Calculated properties

We ran r2SCAN with HSE06 band edges on a Cu-on-Li antisite defect in LiCuO in #139 and found that its donor level (0/+) above E_v is 0.02 eV, its donor level (0/+) below E_c is 2.28 eV, its acceptor level (-/0) above E_v is 2.28 eV and its acceptor level (-/0) below E_c is 0.01 eV.
When an Al vacancy in chalcopyrite silver aluminum selenide in #122 is calculated with r2SCAN with HSE06 band edges, the triple acceptor level (3-/2-) above E_v is 1.73 eV and the triple acceptor level (3-/2-) below E_c is 0.58 eV.
When the S–P complex (S_Ge–P_Ge) in germanium (Ge) is calculated with hybrid DFT (HSE06) (remark: at or just beyond a band edge in HSE06), the transition level (-/+) above E_v is 0.81 eV and the transition level (-/+) below E_c is -0.06 eV.
We ran hybrid DFT (HSE06) on a La-on-Ag antisite defect in La3AgO6 in #10 (remark: further charges may be stable) and found that its triple donor level (2+/3+) above E_v is 0.54 eV, its triple donor level (2+/3+) below E_c is 1.93 eV, its transition level (0/2+) above E_v is 0.98 eV and its transition level (0/2+) below E_c is 1.48 eV.
When substitutional Cr on the Ga site in GaAlO3 in #33 (4a site at (0.18, 0.15, 0)) is calculated with hybrid DFT (HSE06), the double donor level (+/2+) above E_v is 0.59 eV, the double donor level (+/2+) below E_c is 4.70 eV, the donor level (0/+) above E_v is 2.20 eV, the donor level (0/+) below E_c is 3.09 eV, the acceptor level (-/0) above E_v is 4.16 eV and the acceptor level (-/0) below E_c is 1.12 eV.
When substitutional F on the Te site in Y2TeSe2 in #71 is calculated with hybrid DFT (HSE06), the donor level (0/+) above E_v is 2.11 eV and the donor level (0/+) below E_c is 0.03 eV.
We ran r2SCAN+rVV10 with HSE06 band edges on substitutional Nd on the Zn site in ordered Mg0.5Zn0.5Se in #156 (remark: 4f levels left out) and found that its donor level (0/+) above E_v is 2.74 eV and its donor level (0/+) below E_c is 0.03 eV.
We ran r2SCAN+rVV10 with HSE06 band edges on H at an interstitial site in ordered MgSe0.75S0.25 in #31 and found that its transition level (-/+) above E_v is 2.07 eV and its transition level (-/+) below E_c is 1.79 eV.
When H at an interstitial site in Bi4Cu4S9 in #62 is calculated with r2SCAN with HSE06 band edges, the transition level (-/+) above E_v is 1.32 eV and the transition level (-/+) below E_c is 0.23 eV.
When substitutional N on the Te site in MgHg2CdTe4 in #121 is calculated with hybrid DFT (HSE06), the transition level (-/+) above E_v is 0.23 eV and the transition level (-/+) below E_c is 0.89 eV.
When a Mg substitutional in diamond (carbon) is calculated with r2SCAN with HSE06 band edges, the acceptor level (-/0) above E_v is 2.26 eV, the acceptor level (-/0) below E_c is 3.05 eV, the double acceptor level (2-/-) above E_v is 3.14 eV and the double acceptor level (2-/-) below E_c is 2.16 eV.
When a H vacancy in calcium tartrate (C4H4CaO6) in #15 (8f (0.23, 0.22, 0.89)) is calculated with r2SCAN+rVV10 with HSE06 band edges, the donor level (0/+) above E_v is 2.44 eV, the donor level (0/+) below E_c is 3.87 eV, the acceptor level (-/0) above E_v is 3.70 eV and the acceptor level (-/0) below E_c is 2.60 eV.
When the In–Be complex (In_Ga–Be_Ga) in gallium nitride (GaN) is calculated with hybrid DFT (HSE06), the acceptor level (-/0) above E_v is 0.43 eV and the acceptor level (-/0) below E_c is 2.77 eV.
We ran r2SCAN+rVV10 with HSE06 band edges on Ga vacancy in AgCuInGaTe4 in I-4 (remark: further charges may be stable) and found that its transition level (2-/0) above E_v is 0.38 eV, its transition level (2-/0) below E_c is 0.73 eV, its triple acceptor level (3-/2-) above E_v is 0.66 eV and its triple acceptor level (3-/2-) below E_c is 0.44 eV.
We ran hybrid DFT (HSE06) on a Se vacancy in molybdenum sulfide selenide (MoSeS) in #164 and found that its acceptor level (-/0) above E_v is 0.73 eV and its acceptor level (-/0) below E_c is 0.57 eV.
When substitutional Li on the Zn site in ordered Cd0.8Zn0.2Te in #160 is calculated with hybrid DFT (HSE06), the acceptor level (-/0) above E_v is 0.06 eV and the acceptor level (-/0) below E_c is 1.51 eV.
When the N–Li complex (N_O–Li_Mg) in magnesium oxide (MgO) is calculated with PBE0, the transition level (0/3+) above E_v is 1.62 eV, the acceptor level (-/0) above E_v is 2.09 eV and the double acceptor level (2-/-) above E_v is 3.77 eV.
When interstitial In in orthorhombic LaInO3 in Pnma is calculated with hybrid DFT (HSE06), the transition level (+/3+) above E_v is 3.03 eV and the transition level (+/3+) below E_c is 1.27 eV.
When the C–Al complex (C_Si–Al_Si) in low quartz (silica) is calculated with PBE0, the donor level (0/+) above E_v is 0.84 eV and the acceptor level (-/0) above E_v is 2.43 eV.
When the vacancy–As complex (V_Si–As_Si) in zinc-blende Si0.5Ge0.5 (long-range-ordered alloy) is calculated with DFT (r2SCAN) (remark: As_Si–v_Si(-1) can rearrange into a lower defect; As_Si–v_Si(-2) can rearrange into a lower defect), the double acceptor level (2-/-) above E_v is 0.58 eV.
When H at an interstitial site in AgCd2GaS4 in #121 is calculated with r2SCAN with HSE06 band edges, the transition level (-/+) above E_v is 1.93 eV and the transition level (-/+) below E_c is 0.18 eV.
When substitutional Sr on the Ag site in Ag2HgSnTe2S2 in #5 is calculated with r2SCAN+rVV10 with HSE06 band edges, the donor level (0/+) above E_v is 0.65 eV and the donor level (0/+) below E_c is 0.01 eV.
When Mg on Al's site next to Sc on Al's site in wurtzite AlN in P63mc is calculated with hybrid DFT (HSE06), the acceptor level (-/0) above E_v is 0.70 eV and the acceptor level (-/0) below E_c is 4.90 eV.
When substitutional Sn on the Te site in TeSeO4 in #9 is calculated with r2SCAN with HSE06 band edges (remark: further charges may be stable), the transition level (2-/0) above E_v is 2.51 eV and the transition level (2-/0) below E_c is 1.68 eV.
We ran r2SCAN with HSE06 band edges on the O self-interstitial in SbO2F in #9 and found that its transition level (0/2+) above E_v is 1.82 eV and its transition level (0/2+) below E_c is 1.42 eV.
When substitutional Li on the Hg site in CuHg2InS4 in #31 is calculated with hybrid DFT (HSE06), the acceptor level (-/0) above E_v is 0.03 eV and the acceptor level (-/0) below E_c is 0.69 eV.
When the N–F complex (N_i–F_O) in monoclinic hafnium oxide in #14 is calculated with hybrid DFT (HSE06) (remark: F_O–N_i(-2) can rearrange into a lower defect; F_O–N_i can rearrange into a lower defect; at or just beyond a band edge in HSE06), the transition level (4-/2-) above E_v is 5.78 eV and the transition level (4-/2-) below E_c is -0.10 eV.
We ran hybrid DFT (HSE06) on substitutional N on the Se site in ZnAlPSe in #160 and found that its acceptor level (-/0) above E_v is 0.09 eV and its acceptor level (-/0) below E_c is 2.82 eV.
We ran hybrid DFT (HSE06) on a Sr vacancy in SrLaAsSe in #160 (remark: further charges may be stable) and found that its transition level (2-/2+) above E_v is 0.67 eV and its transition level (2-/2+) below E_c is 0.69 eV.
We ran DFT (r2SCAN) on Au at an interstitial site in a-In–Ga–Zn–O (14.3 at.% In, 14.3 at.% Ga, 14.3 at.% Zn and 57.1 at.% O) (arithmetic mean over sites) (remark: the same calculation in HSE06 failed its lab check; a learned potential made the glass) and found that its triple donor level (2+/3+) above E_v is 0.63 eV, its double donor level (+/2+) above E_v is 0.25 eV, its donor level (0/+) above E_v is 2.36 eV, its acceptor level (-/0) above E_v is 1.40 eV, its transition level (+/3+) above E_v is 0.44 eV and its transition level (-/+) above E_v is 1.93 eV.
We ran r2SCAN with HSE06 band edges on substitutional Co on the Nb site in Cu3NbSe2S2 in #35 and found that its donor level (0/+) above E_v is 0.32 eV, its donor level (0/+) below E_c is 1.99 eV, its acceptor level (-/0) above E_v is 1.09 eV, its acceptor level (-/0) below E_c is 1.22 eV, its double acceptor level (2-/-) above E_v is 2.20 eV and its double acceptor level (2-/-) below E_c is 0.12 eV.
When substitutional Cr on the Sn site in In4Sn3O12 in #1 (1a site at (0.4, 0.69, 0.86)) is calculated with hybrid DFT (HSE06), the double donor level (+/2+) above E_v is 0.74 eV, the double donor level (+/2+) below E_c is 2.01 eV, the donor level (0/+) above E_v is 1.23 eV, the donor level (0/+) below E_c is 1.52 eV, the acceptor level (-/0) above E_v is 1.98 eV and the acceptor level (-/0) below E_c is 0.77 eV.